Calculated properties

formula, space group, theory, result
Ga2 Lu1 Ni2 Sc3, I4mm, r2SCAN meta-GGA, volume of the unit cell 284.1 Å³; number of formula units Z 2
Ge4 Hf1 Sb4 Zr3, I4mm, PET-OMAD-S (machine-learned potential), volume of the unit cell 491.3 Å³; number of formula units Z 2
Al8 Pt6 Si1, R-3, PBEsol+SOC, "volume of the unit cell (hexagonal axes, 45 atoms) 706.6 Å³"
Ba1 Ca1 Zn1, P4/nmm, r2SCAN+rVV10, volume of the unit cell (Z = 2) 212.1 Å³
Ti3C2Sn MAX phase, P63/mmc, GGA-PBEsol, volume of the unit cell 155.7 Å³; number of formula units Z 2
Co1 Mn1 Rb1 S3, C222_1, r2SCAN meta-GGA, volume of the unit cell (Z = 4) 581.3 Å³; volume per atom 24.22 Å³
Ag1 Pd2 Pt2, C2/m, GGA-PBEsol, volume of the unit cell 150.7 Å³; number of formula units Z 2
BaLa2Co, R-3m, r2SCAN meta-GGA, volume of the unit cell (hexagonal axes) 450.8 Å³; number of formula units Z 3; volume per atom 37.57 Å³
La2 O6 Pb1 Zr1, R32, MACE-MPA-0 (machine-learned potential), volume of the unit cell (hexagonal axes) 520.5 Å³; number of formula units Z 3
Al1 Ga3 In2 N6, P3m1, MS1, volume of the unit cell (12 atoms) 151.8 Å³
Ti2 W1 Zr1, P4/mmm, vdW-DF-cx, volume of the unit cell 70.66 Å³; number of formula units Z 1; volume per atom 17.66 Å³
Pt4 Zr3, R-3, r2SCAN meta-GGA, "volume of the unit cell (hexagonal axes, 42 atoms) 763.1 Å³"
Co1 Fe2 Pt3, Cmmm, r2SCAN meta-GGA, volume of the unit cell (24 atoms) 329.8 Å³; volume per atom 13.74 Å³
CdAl22SiSb24, P-42m, r2SCAN+rVV10, volume of the unit cell (Z = 1) 1407 Å³
La4 N1, Pm-3m, r2SCAN+rVV10, volume of the unit cell 142.3 Å³; number of formula units Z 1
Cl6 Cr1 Cs1 V1, P312, PET-OMat-S (machine-learned potential), volume of the unit cell 275.1 Å³; number of formula units Z 1